Simulation summary

| Crystal | Space group | Theory | Result |
|---|---|---|---|
| AgPdAuF6 | P42nm | r²SCAN shifted to the HSE06 gap | real part of the refractive index at 589 nm with the electric field perpendicular to c 2.01; index of refraction for c-polarized light (589 nm) 3.17 |
| Al$_6$Fe$_5$ | Immm | r²SCAN+rVV10 | net magnetic moment μ 0.00 μ_B/atom |